{"formula": "a-(Ta₂O₅)₀.₅₈₅(ZrO₂)₀.₃₇₄(Nb₂O₅)₀.₀₄₁", "xc": "r2SCAN+rVV10", "remark": "a learned potential made the glass", "harmonic heat capacity (500 K) [J/(g K)]": 0.382, "harmonic heat capacity (600 K) [J/(g K)]": 0.396}
{"formula": "amorphous Si68N32 at 2.447 g/cm³", "xc": "r2SCAN+rVV10", "remark": "a learned potential made the glass", "harmonic heat capacity (100 K) [J/(g K)]": 0.235, "harmonic heat capacity (150 K) [J/(g K)]": 0.402, "harmonic heat capacity (200 K) [J/(g K)]": 0.538, "harmonic heat capacity (250 K) [J/(g K)]": 0.643, "harmonic heat capacity (300 K) [J/(g K)]": 0.723, "harmonic heat capacity (400 K) [J/(g K)]": 0.833}
{"formula": "a-Sb₁₁Te₆₉Se₁₁S₉ (at.%)", "xc": "r2SCAN+rVV10", "remark": "a learned potential made the glass", "harmonic heat capacity (500 K) [J/(g K)]": 0.219, "harmonic heat capacity (600 K) [J/(g K)]": 0.219}
{"formula": "a-HfO₂–TiO₂–ZrO₂ (79 mol% HfO₂, 12 mol% TiO₂, 9 mol% ZrO₂)", "xc": "r2SCAN+rVV10", "remark": "a learned potential made the glass", "harmonic heat capacity (500 K) [J/(g K)]": 0.357, "harmonic heat capacity (600 K) [J/(g K)]": 0.369}
{"formula": "amorphous Fe65P21Zr8Ga6", "xc": "r2SCAN", "remark": "a learned potential made the glass", "harmonic heat capacity (100 K) [J/(g K)]": 0.240, "harmonic heat capacity (150 K) [J/(g K)]": 0.326, "harmonic heat capacity (200 K) [J/(g K)]": 0.373, "harmonic heat capacity (250 K) [J/(g K)]": 0.399, "harmonic heat capacity (300 K) [J/(g K)]": 0.415, "harmonic heat capacity (400 K) [J/(g K)]": 0.433}
{"formula": "a-(La₂O₃)₀.₂₀₅(ZrO₂)₀.₃₉₇(Al₂O₃)₀.₁₆₄(HfO₂)₀.₂₃₃", "xc": "r2SCAN+rVV10", "remark": "a learned potential made the glass", "harmonic heat capacity (500 K) [J/(g K)]": 0.459, "harmonic heat capacity (600 K) [J/(g K)]": 0.474}
{"formula": "a-(MgO)₀.₄₂₄(SiO₂)₀.₃₆₄(B₂O₃)₀.₁₆₄(Al₂O₃)₀.₀₄₈", "xc": "r2SCAN+rVV10", "remark": "a learned potential made the glass", "harmonic heat capacity (100 K) [J/(g K)]": 0.293, "harmonic heat capacity (150 K) [J/(g K)]": 0.468, "harmonic heat capacity (200 K) [J/(g K)]": 0.613, "harmonic heat capacity (250 K) [J/(g K)]": 0.733, "harmonic heat capacity (300 K) [J/(g K)]": 0.831, "harmonic heat capacity (400 K) [J/(g K)]": 0.976}
{"formula": "Co₅₆Hf₁₈Fe₁₂P₁₄ amorphous alloy (at.%)", "xc": "r2SCAN", "remark": "a learned potential made the glass", "harmonic heat capacity (500 K) [J/(g K)]": 0.317, "harmonic heat capacity (600 K) [J/(g K)]": 0.320}
{"formula": "a-C₇₃H₁₄Si₁₃ (2.051 g/cc)", "xc": "r2SCAN+rVV10", "remark": "a learned potential made the glass", "harmonic heat capacity (500 K) [J/(g K)]": 1.24, "harmonic heat capacity (600 K) [J/(g K)]": 1.39}
{"formula": "a-(SiO₂)₀.₅₉₆(MgO)₀.₃₄(Y₂O₃)₀.₀₆₄", "xc": "r2SCAN+rVV10", "remark": "a learned potential made the glass", "harmonic heat capacity (100 K) [J/(g K)]": 0.257, "harmonic heat capacity (150 K) [J/(g K)]": 0.408, "harmonic heat capacity (200 K) [J/(g K)]": 0.531, "harmonic heat capacity (250 K) [J/(g K)]": 0.630, "harmonic heat capacity (300 K) [J/(g K)]": 0.709, "harmonic heat capacity (400 K) [J/(g K)]": 0.824}
{"formula": "a-(Al₂O₃)₀.₃₉₉(SiO₂)₀.₃₅(MgO)₀.₂₅₂", "xc": "r2SCAN+rVV10", "remark": "a learned potential made the glass", "harmonic heat capacity (500 K) [J/(g K)]": 1.01, "harmonic heat capacity (600 K) [J/(g K)]": 1.07}
{"formula": "a-Si₀.₆₂Sr₀.₃₈O₀.₈₆N₀.₅₁", "xc": "r2SCAN+rVV10", "remark": "a learned potential made the glass", "harmonic heat capacity (100 K) [J/(g K)]": 0.223, "harmonic heat capacity (150 K) [J/(g K)]": 0.329, "harmonic heat capacity (200 K) [J/(g K)]": 0.416, "harmonic heat capacity (250 K) [J/(g K)]": 0.487, "harmonic heat capacity (300 K) [J/(g K)]": 0.544, "harmonic heat capacity (400 K) [J/(g K)]": 0.628}
{"formula": "Ni₇₅B₂₅ amorphous alloy", "xc": "r2SCAN", "remark": "a learned potential made the glass", "harmonic heat capacity (100 K) [J/(g K)]": 0.224, "harmonic heat capacity (150 K) [J/(g K)]": 0.322, "harmonic heat capacity (200 K) [J/(g K)]": 0.384, "harmonic heat capacity (250 K) [J/(g K)]": 0.424, "harmonic heat capacity (300 K) [J/(g K)]": 0.450, "harmonic heat capacity (400 K) [J/(g K)]": 0.482}
{"formula": "amorphous C46Si22H18N14 at 2.382 g/cm³", "xc": "r2SCAN+rVV10", "remark": "a learned potential made the glass", "harmonic heat capacity (100 K) [J/(g K)]": 0.178, "harmonic heat capacity (150 K) [J/(g K)]": 0.344, "harmonic heat capacity (200 K) [J/(g K)]": 0.510, "harmonic heat capacity (250 K) [J/(g K)]": 0.664, "harmonic heat capacity (300 K) [J/(g K)]": 0.802, "harmonic heat capacity (400 K) [J/(g K)]": 1.03}
{"formula": "a-B₃₉H₃₅N₂₆ (2.630 g/cc)", "xc": "r2SCAN+rVV10", "remark": "a learned potential made the glass; the glass is under strong stress", "harmonic heat capacity (500 K) [J/(g K)]": 1.62, "harmonic heat capacity (600 K) [J/(g K)]": 1.86}
{"formula": "a-HfO₂–TiO₂–ZrO₂ (52 mol% HfO₂, 26 mol% TiO₂, 22 mol% ZrO₂)", "xc": "r2SCAN+rVV10", "remark": "a learned potential made the glass", "harmonic heat capacity (500 K) [J/(g K)]": 0.423, "harmonic heat capacity (600 K) [J/(g K)]": 0.437}
{"formula": "Mg₄₅Fe₃₆Zr₁₉ amorphous alloy (at.%)", "xc": "r2SCAN", "remark": "a learned potential made the glass; the alloy has partly unmixed", "harmonic heat capacity (500 K) [J/(g K)]": 0.503, "harmonic heat capacity (600 K) [J/(g K)]": 0.507}
{"formula": "a-Ge₄₈Se₅₂ (at.%)", "xc": "r2SCAN+rVV10", "remark": "a learned potential made the glass", "harmonic heat capacity (100 K) [J/(g K)]": 0.230, "harmonic heat capacity (150 K) [J/(g K)]": 0.275, "harmonic heat capacity (200 K) [J/(g K)]": 0.295, "harmonic heat capacity (250 K) [J/(g K)]": 0.306, "harmonic heat capacity (300 K) [J/(g K)]": 0.313, "harmonic heat capacity (400 K) [J/(g K)]": 0.319}
{"formula": "a-(Al₂O₃)₀.₅₈₇(SrO)₀.₂₃₈(ZrO₂)₀.₁₇₅", "xc": "r2SCAN+rVV10", "remark": "a learned potential made the glass", "harmonic heat capacity (500 K) [J/(g K)]": 0.788, "harmonic heat capacity (600 K) [J/(g K)]": 0.825}
{"formula": "a-Ge₂₃Te₂₉Se₄₈ (at.%)", "xc": "r2SCAN+rVV10", "remark": "a learned potential made the glass", "harmonic heat capacity (500 K) [J/(g K)]": 0.267, "harmonic heat capacity (600 K) [J/(g K)]": 0.269}
{"formula": "amorphous Co60Si20Zr12Mo8", "xc": "r2SCAN", "remark": "a learned potential made the glass", "harmonic heat capacity (100 K) [J/(g K)]": 0.220, "harmonic heat capacity (150 K) [J/(g K)]": 0.298, "harmonic heat capacity (200 K) [J/(g K)]": 0.341, "harmonic heat capacity (250 K) [J/(g K)]": 0.365, "harmonic heat capacity (300 K) [J/(g K)]": 0.380, "harmonic heat capacity (400 K) [J/(g K)]": 0.396}
{"formula": "a-Al₂O₃–MgO (77 mol% Al₂O₃, 23 mol% MgO)", "xc": "r2SCAN+rVV10", "remark": "a learned potential made the glass", "harmonic heat capacity (500 K) [J/(g K)]": 1.02, "harmonic heat capacity (600 K) [J/(g K)]": 1.08}
{"formula": "amorphous Sb27Ge17Se56", "xc": "r2SCAN+rVV10", "remark": "a learned potential made the glass", "harmonic heat capacity (500 K) [J/(g K)]": 0.275, "harmonic heat capacity (600 K) [J/(g K)]": 0.276}
{"formula": "a-Ge₄₀As₂₅S₃₅ (at.%)", "xc": "r2SCAN+rVV10", "remark": "a learned potential made the glass", "harmonic heat capacity (100 K) [J/(g K)]": 0.248, "harmonic heat capacity (150 K) [J/(g K)]": 0.317, "harmonic heat capacity (200 K) [J/(g K)]": 0.354, "harmonic heat capacity (250 K) [J/(g K)]": 0.376, "harmonic heat capacity (300 K) [J/(g K)]": 0.389, "harmonic heat capacity (400 K) [J/(g K)]": 0.403}
{"formula": "a-(Ta₂O₅)₀.₃₇₉(HfO₂)₀.₆₂₁", "xc": "r2SCAN+rVV10", "remark": "a learned potential made the glass", "harmonic heat capacity (100 K) [J/(g K)]": 0.123, "harmonic heat capacity (150 K) [J/(g K)]": 0.179, "harmonic heat capacity (200 K) [J/(g K)]": 0.223, "harmonic heat capacity (250 K) [J/(g K)]": 0.257, "harmonic heat capacity (300 K) [J/(g K)]": 0.281, "harmonic heat capacity (400 K) [J/(g K)]": 0.314}
{"formula": "a-Ge₄₀Te₈Se₅₂ (at.%)", "xc": "r2SCAN+rVV10", "remark": "a learned potential made the glass", "harmonic heat capacity (100 K) [J/(g K)]": 0.216, "harmonic heat capacity (150 K) [J/(g K)]": 0.258, "harmonic heat capacity (200 K) [J/(g K)]": 0.278, "harmonic heat capacity (250 K) [J/(g K)]": 0.289, "harmonic heat capacity (300 K) [J/(g K)]": 0.295, "harmonic heat capacity (400 K) [J/(g K)]": 0.301}
{"formula": "amorphous Ge16Te42Se29S13", "xc": "r2SCAN+rVV10", "remark": "a learned potential made the glass", "harmonic heat capacity (100 K) [J/(g K)]": 0.194, "harmonic heat capacity (150 K) [J/(g K)]": 0.226, "harmonic heat capacity (200 K) [J/(g K)]": 0.242, "harmonic heat capacity (250 K) [J/(g K)]": 0.251, "harmonic heat capacity (300 K) [J/(g K)]": 0.257, "harmonic heat capacity (400 K) [J/(g K)]": 0.262}